| crystal | space group | system | theory | result |
|---|---|---|---|---|
| Mg4IrCu2 | R-3m | - | DFT (r2SCAN) | interband ε2 (3 eV) 7.2; interband ε2 (5 eV) 4.0 |
| LaIrIn4 | Cmcm | - | DFT (r2SCAN) | mean Bader basin volume (La) 23.9 Å³; mean Bader basin volume (Ir) 25.0 Å³; mean Bader basin volume (In) 23.6 Å³ |
| GaAl3N2Bi2 | Cmm2 | fixed GaAl3N2Sb2 cell | hybrid DFT (HSE06) | calculated band gap 0.00 eV |
| monoclinic BaBiO3(010) covered by orthorhombic YF3(010) | - | - | r²SCAN+rVV10 | work of separation 1.06 J/m²; shortest distance across 2.20 Å; interface dipole 1.14 eV |
| Y4Si3 | I-43d | - | DFT (r2SCAN) | mean Bader basin volume (Y) 16.9 Å³; mean Bader basin volume (Si) 34.2 Å³ |
| Rb2TlBi | P2_1/m | - | r²SCAN+rVV10 | rms displacement along one axis at 298 K (Rb) 0.188 Å; rms displacement along one axis at 298 K (Tl) 0.182 Å; rms displacement along one axis at 298 K (Bi) 0.171 Å |
| Ti3Cr2Ga3O | P6_3/mcm | - | DFT (r2SCAN) | formation energy -0.96 eV per atom |
| YScB4 | P6/mmm | hafnium-on-yttrium substitution, 1 of 9 replaced | r²SCAN+rVV10 | substitution energy -0.91 eV |
| CsAgPuS3 | Cmcm | - | r²SCAN+rVV10 | volume 27.0 Å³ per atom |
| AgAu4Zn10 | R-3m | - | DFT (r2SCAN) | states at Fermi level with spin-orbit coupling 0.30 per eV per atom |
| Ni6AgAl | P4/mmm | - | r²SCAN with spin–orbit coupling | orbital moments (spins along c, Ag) 0.006 μB; orbital moments (spins along a, Ag) 0.003 μB |
| CsRb4F5 | C2/m | - | DFT (r2SCAN) | electron mass (at 18° from a) 0.48 m_e; electron mass (across that direction) 0.47 m_e |